LaSbSiO6 (P6_322), temperature: 300 by Boltzmann equation in r²SCAN => lattice thermal conductivity (κxx + κyy + κzz)/3 at room temperature (r2SCAN, BTE) 11.10 W/mK, κ_lat along the lowest-conductivity axis (T = 300 K, BTE, r²SCAN) 10.29 W/mK, κL,max/κL,min at room temperature (r2SCAN, BTE) 1.12, average phonon linewidth-to-frequency ratio at room temperature from the Boltzmann transport equation with r2SCAN 0.93 %, fraction of the phonon thermal conductivity carried by interband tunneling at room temperature (r2SCAN BTE) 2.18 %
W2ZrN4 (Cc), temperature: 300 by Boltzmann equation in r²SCAN => lattice thermal conductivity (κxx + κyy + κzz)/3 at room temperature (r2SCAN, BTE) 26.00 W/mK, κ_lat along the lowest-conductivity axis (T = 300 K, BTE, r²SCAN) 15.47 W/mK, κL,max/κL,min at room temperature (r2SCAN, BTE) 2.24, average phonon linewidth-to-frequency ratio at room temperature from the Boltzmann transport equation with r2SCAN 0.33 %, fraction of the phonon thermal conductivity carried by interband tunneling at room temperature (r2SCAN BTE) 0.42 %
NaAgGa2O4 (P-3m1), temperature: 300 by Boltzmann equation in r²SCAN => lattice thermal conductivity (κxx + κyy + κzz)/3 at room temperature (r2SCAN, BTE) 12.97 W/mK, κ_lat along the lowest-conductivity axis (T = 300 K, BTE, r²SCAN) 7.33 W/mK, κL,max/κL,min at room temperature (r2SCAN, BTE) 2.15, average phonon linewidth-to-frequency ratio at room temperature from the Boltzmann transport equation with r2SCAN 2.06 %, fraction of the phonon thermal conductivity carried by interband tunneling at room temperature (r2SCAN BTE) 2.10 %
GaAl(BO3)2 (R-3), temperature: 300, grain: 20 by Boltzmann equation in r²SCAN => lattice thermal conductivity (κxx + κyy + κzz)/3 at room temperature (r2SCAN, BTE) 20.79 W/mK, κ_lat along the lowest-conductivity axis (T = 300 K, BTE, r²SCAN) 19.62 W/mK, κL,max/κL,min at room temperature (r2SCAN, BTE) 1.09, average phonon linewidth-to-frequency ratio at room temperature from the Boltzmann transport equation with r2SCAN 0.82 %, fraction of the phonon thermal conductivity carried by interband tunneling at room temperature (r2SCAN BTE) 1.65 %, average lattice thermal conductivity at room temperature for a grain size of 20 nm (r2SCAN) 7.6 W/mK